Calculations on C12H11NO3S2 [P2_1, monoclinic] with r2SCAN + SOC yield a r2SCAN band gap with spin-orbit coupling of 3.27 eV. With r2SCAN+rVV10, we obtain for C7H7N13O7 [P-1] an energy spacing of the two uppermost valence bands of 0.01 eV. With r2SCAN+rVV10, we obtain for P11H3 [Cm, monoclinic] a calculated energy gap of 1.51 eV. Calculations on the thallium manganese protactinium selenide TlMnPaSe4 [P2_1/m, monoclinic] with r2SCAN+rVV10 yield a nearest-neighbour bond length d(Mn–Se) of 2.43 Å, a nearest-neighbour bond length d(Pa–Se) of 2.79 Å and a nearest-neighbour bond length d(Tl–Se) of 3.09 Å. Experiment gives Ba3(AsO4)2 (R-3m) a density of 5.6 g/cm³ (trigonal). With HSE06, we obtain for barium orthoarsenate (Ba3(AsO4)2) [R-3m, rhombohedral] a calculated minimum direct energy gap of 6.54 eV, a calculated band gap with SOC of 6.31 eV, a density ρ of 5.55 g/cm³ and a ΔE vs. competing phases of -152 meV per atom. With r2SCAN, we obtain for paulmooreite (Pb2As2O5) an average Pb vibrational frequency ωav of 78 cm⁻¹, an average As vibrational frequency ωav of 234 cm⁻¹ and an average O vibrational frequency ωav of 388 cm⁻¹. Calculations on SrB2S4 [I4/m] with r2SCAN yield an effective hole mass parallel to the ab plane of 1.2 mₑ and a mh* (∥ c) of 1.0 mₑ. With r2SCAN, we obtain for the strontium platinum gallium germanide Sr2PtGa4Ge3 [P-4m2, tetragonal] an unscreened intraband plasma energy of 4.06 eV, a minimum unscreened plasma energy over polarizations of 1.55 eV, a lowest-energy plasmon of 13.37 eV, a quasi-static Q_LSPR (−ε1/ε2) at 633 nm of 0.07, a fraction of incident sunlight absorbed by an opaque specimen of 38 % and a T_lum (film thickness 10 nm) of 22 %. Calculations on the francium potassium fluoride FrKF4 [C2/c, monoclinic] with r2SCAN yield a hull distance of 34 meV per atom, a density ρ of 3.58 g/cm³ and a SOC-corrected formation energy of -1.989 eV per atom. With r2SCAN, we obtain for Y4CuSe3 [Cmmm] a B of 73.2 GPa. With r2SCAN, we obtain for La4Zr3O12 [P1] a ν of the strongest IR band of 318 cm⁻¹, an integrated IR intensity (strongest peak) of 1996 km/mol, a ΣI_IR of 20934 km/mol and a highest LO frequency of the IR-active modes of 688 cm⁻¹. With r2SCAN, we obtain for Nb2VIr intermetallic [P4_2/mmc, tetragonal] a zz component of the Nb electric-field-gradient tensor in its principal axis system of 11.6 ×10²¹ V/m², a quadrupole asymmetry parameter for niobium of 0.21, a magnitude of the Nb quadrupole coupling constant of 89.5 MHz, a highest ν_NQR(Nb) of 14.9 MHz, a zz component of the V electric-field-gradient tensor in its principal axis system of -1.13 ×10²¹ V/m² and a quadrupole asymmetry parameter for vanadium of 0.00.